Computed values

Task: estimate the PET-OMAD-S (machine-learned potential) result for IrIn2 in Fm-3m, no. 225.
Answer: lowest ω_opt(Γ) (< 0 if imaginary) 140.7 cm^-1, direction-averaged CLTE at 300 K 9.729 ppm/K, Grüneisen coefficient at a temperature of 300 K 1.706, heat capacity C_p at 300 K 73.83 J/(mol K) and entropy at 298.15 K 125.40 J/(mol K)

Q: What does r²SCAN give for VCrP2 in Pmc21?
A: The convex hull distance ΔE_hull is 5 meV atom⁻¹, the cohesive energy is 4.47 eV per atom, the electronic DOS g(E_F) is 0.07 per eV per atom, the unenhanced Sommerfeld coefficient γ is 0.64 mJ/(mol K²) and the ρ is 4.84 g/cm³.

Task: estimate the PBEsol+DMFT result for LaMoO4 in I41/amd.
Answer: electronic specific-heat coefficient γ 64.92 mJ/(mol K²)

Q: What does r²SCAN give for Ba2CuGe2Si in Fmmm, no. 69?
A: The convex hull distance ΔE_hull is 3 meV atom⁻¹, the cohesive energy is 3.96 eV per atom, the electronic DOS g(E_F) is 0.15 per eV per atom, the unenhanced Sommerfeld coefficient γ is 2.16 mJ/(mol K²) and the ρ is 5.40 g/cm³.